carbon ditelluride (Pbcn, No. 60) by r2SCAN+D3(BJ) → maximum distance from C to its first-shell neighbors 1.904 Å